Simulation summary

FeCoPtNi (Pmmm) was studied in DFT-PBEsol, where its volume of the conventional unit cell (Z = 1) equals 47.97 Å³ and its volume per atom equals 11.99 Å³.
Within vdW-DF3-opt1, SnGe2Si3N8 (R-3m, No. 166) is found to have a cell volume (hexagonal axes) of 405.8 Å³ and a number of formula units Z of 3.
CoEuO3 (Imma, No. 74) was studied in DFT (r2SCAN), where its unit cell volume (Z = 4) equals 210.4 Å³.
Within DFT (r2SCAN), AlZn2Sc (Cmcm, No. 63) is found to have a conventional cell volume of 262.2 Å³ and a number of atoms in the cell of 16.
Within DFT (r2SCAN), Ca3PdSn5 (P-62m) is found to have a conventional cell volume (Z = 1) of 234.9 Å³ and a volume per atom of 26.10 Å³.
Within DFT (r2SCAN), TiPbAg2S2Se2 (C2, No. 5) is found to have a unit cell volume (Z = 2) of 397.3 Å³.
Al2O2(CO3) (P21) was studied in r²SCAN+rVV10, where its unit cell volume (Z = 2) equals 179.2 Å³.
Within hybrid DFT (HSE06), NiB2 (P63/mmc) is found to have a unit cell volume of 47.27 Å³ and a number of atoms in the cell of 6.
KAuTe (Cmcm) was studied in DFT (r2SCAN), where its unit cell volume equals 426.4 Å³ and its number of atoms in the cell equals 12.
Within DFT-PBEsol, TiBeSi (P6_3/mmc, No. 194) is found to have a unit-cell volume (6 atoms) of 74.28 Å³ and a volume per atom of 12.38 Å³.
Within DFT (r2SCAN), Zr3Ni4Bi4 (P-43m) is found to have a unit cell volume of 236.7 Å³ and a number of atoms in the cell of 11.
Within DFT-PBEsol, AlAgCu2 (P-3m1) is found to have a unit cell volume (4 atoms) of 54.94 Å³.
In3AlO6 (R3) was studied in DFT-PBE, where its cell volume (hexagonal axes) equals 359.1 Å³, its number of atoms in the cell equals 30 and its volume per atom equals 11.97 Å³.
Within revPBE, AlBNP (Cm, No. 8) is found to have a volume of the unit cell (Z = 4) of 196.5 Å³.
Within EAM (force field), CuNi (P-6m2, No. 187) is found to have a volume of the conventional unit cell of 22.95 Å³, a number of atoms in the cell of 2 and a volume per atom of 11.48 Å³.
Within PET-OMat-S (machine-learned potential), cobalt monosilicide (Pmmn, No. 59) is found to have a conventional cell volume of 44.67 Å³ and a number of atoms in the cell of 4.
Within DFT (LDA), Sn2CaTe3 (P-3m1, No. 164) is found to have a volume of the conventional unit cell of 184.6 Å³ and a number of atoms in the cell of 6.
Co2TiGe (Pm-3m, No. 221) was studied in DFT-PBEsol, where its volume of the unit cell equals 194.7 Å³ and its number of formula units Z equals 4.
Ge2Se3 (R-3m, No. 166) was studied in vdW-DF-cx, where its cell volume (hexagonal axes, 15 atoms) equals 326.1 Å³.
Co3Ni (P4/mmm) was studied in DFT (LDA), where its volume of the unit cell equals 40.14 Å³, its number of atoms in the cell equals 4 and its volume per atom equals 10.04 Å³.
NaCl-type terbium(III) nitride was studied in LAK, where its conventional cell volume equals 122.6 Å³ and its number of atoms in the cell equals 8.
pyrochlore scandium pyrosilicate (Fd-3m, No. 227) was studied in DFT (r2SCAN), where its conventional cell volume equals 800.8 Å³ and its number of atoms in the cell equals 88.
Within hybrid DFT (HSE06), AuTlI6 (C2/m, No. 12) is found to have a unit cell volume (Z = 2) of 762.2 Å³ and a volume per atom of 47.64 Å³.
Within DFT (r2SCAN), ZrU2N3 (P-3m1, No. 164) is found to have a conventional cell volume (6 atoms) of 82.74 Å³.
SbS2 (C2/m, No. 12) was studied in r²SCAN+D3(BJ), where its unit cell volume equals 572.9 Å³ and its number of formula units Z equals 8.
AlZn2CaSi (I-4m2, No. 119) was studied in DFT (r2SCAN), where its volume of the unit cell equals 181.2 Å³ and its number of atoms in the cell equals 10.
Within DFT-PBEsol, ReTi15La16Ge16 (I-42m, No. 121) is found to have a unit cell volume of 2129 Å³ and a number of formula units Z of 2.
SnNb2 (P6_3/mmc, No. 194) was studied in MACE-MPA-0 (machine-learned potential), where its cell volume V (Z = 2) equals 113.3 Å³.
Within DFT-PBEsol, CoZrSi3 (Cmmm, No. 65) is found to have a volume of the unit cell (Z = 4) of 293.3 Å³ and a volume per atom of 14.67 Å³.
Within DFT (r2SCAN), Bi2Mg2Th (P-3m1, No. 164) is found to have a unit cell volume (5 atoms) of 149.5 Å³.
Within DFT-PBEsol, Sc3GeS2 (Immm, No. 71) is found to have a unit-cell volume (12 atoms) of 217.6 Å³ and a volume per atom of 18.13 Å³.
Within DFT (r2SCAN), germanium (P6_3/mmc, No. 194) is found to have a cell volume V (4 atoms) of 75.47 Å³.